Q: What does PBEsol give for chalcopyrite ZnSnN2?
A: The enthalpy of formation is -0.07 eV per atom.

Q: What does r2SCAN give for orthorhombic TiPdGe in Pnma, #62?
A: The D(EF) is 0.11 per eV per atom.

Task: estimate the r2SCAN shifted to the HSE06 gap result for rhombohedral LaCuF6 in R-3, #148.
Answer: n∞ 1.61, clamped-ion dielectric permittivity ε(∞) 2.58, RI at 589 nm 1.64, static electronic birefringence 0.018, birefringence value (Δn) at λ = 589 nm 0.022 and V-number 27

Task: estimate the r2SCAN result for orthorhombic Ca2ZnP2 in Cmc21, #36.
Answer: elastic stiffness constant C44 34.7 GPa, elastic stiffness constant C55 47.6 GPa and elastic stiffness constant C66 45.4 GPa

Task: estimate the r2SCAN+rVV10 result for SnBi in I-4m2.
Answer: D(EF) 0.53 per eV per atom

Task: estimate the r2SCAN result for orthorhombic Ge3N4 in Pmn21, #31.
Answer: theoretical E_gap 2.06 eV

Q: What does mBEEF give for monoclinic La4PdPt3Si4 in C2, #5 (+2% (001) biaxial strain)?
A: The DOS within ~0.4 eV of EF is 0.598 states/eV per atom.

Task: estimate the r2SCAN result for orthorhombic Y4GaS2 in Cmcm, #63.
Answer: Y-4d N(EF) per eV per Y atom 0.86, Ga-4s N(EF) per eV per Ga atom 0.009, Ga-4p N(EF) per eV per Ga atom 0.23 and S-3p N(EF) per eV per S atom 0.049